| Crystal | Symmetry | Theory | Result |
|---|---|---|---|
| LiGaTiSiO6 | Cm | PBEsol | unit cell volume (20 atoms) 186.0 Å³ |
| Sc3Co | C2/m | PBEsol | cell volume (Z = 4) 312.0 Å³ |
| TaVW2 | Imm2 | r2SCAN | conventional cell volume (8 atoms) 125.7 Å³ |
| TaP2 | Immm | PET-OMat-S (machine-learned potential) | unit cell volume (12 atoms) 193.8 Å³ |
| HfZrSe2Te2 | P2/m | r²SCAN+D3(BJ) | cell volume V 170.3 Å³; number of formula units Z 1; volume per atom 28.38 Å³ |
| β-CuBr | - | GFN1-xTB (tight binding) | unit cell volume (Z = 2) 98.13 Å³ |
| ZrBeB | Pmmm | r2SCAN | unit cell volume (Z = 4) 141.8 Å³ |
| LuRhO3 | Pnma | r2SCAN | cell volume (Z = 4) 221.2 Å³ |
| CaLa8Mn7O24 | P-1 | r²SCAN+U | volume of the unit cell 496.0 Å³; number of atoms in the cell 40 |
| SrCaTiO4 | I4mm | r2SCAN | volume of the unit cell 182.0 Å³; number of atoms in the cell 14; volume per atom 13.00 Å³ |
| YScSn6 | P4/mmm | N12 | cell volume V 192.9 Å³; number of formula units Z 1 |
| Co2Al | P-3m1 | r2SCAN | cell volume V (6 atoms) 68.71 Å³ |
| Ag3Br3Cl2 | Cm | PBEsol | unit-cell volume (16 atoms) 407.9 Å³ |
| Mo2SnN | R3m | OFR2 | cell volume V (hexagonal axes, Z = 3) 175.8 Å³ |
| In2Al2PAs3 | Pmm2 | PBEsol | cell volume 197.5 Å³; number of formula units Z 1 |
| Ba2AgTaO6 | Fm-3m | r2SCAN | volume of the conventional unit cell 569.2 Å³; number of formula units Z 4 |
| Al4C2SeS | P2_1 | r2SCAN | unit cell volume 253.1 Å³; number of atoms in the cell 16 |
| MnV2TeO7 | P-1 | r²SCAN+U | volume of the conventional unit cell (22 atoms) 288.9 Å³; volume per atom 13.13 Å³ |
| Ta7C6Bi2 | P-3m1 | r2SCAN | unit cell volume (Z = 1) 213.6 Å³ |
| MgGeSb2O8 | C2/m | MACE-MPA-0+D3(BJ) (machine-learned potential) | unit-cell volume (24 atoms) 297.3 Å³ |
| CdAsP | I2_12_12_1 | r2SCAN | volume of the unit cell (12 atoms) 285.8 Å³; volume per atom 23.82 Å³ |
| PbSe | I4/m | r2SCAN | unit cell volume 550.9 Å³; number of atoms in the cell 16 |
| La2MnO5 | P21/c | r²SCAN+U | volume of the conventional unit cell (Z = 4) 402.2 Å³ |
| RbGaTe2 | Ama2 | PBEsol | cell volume (16 atoms) 674.3 Å³ |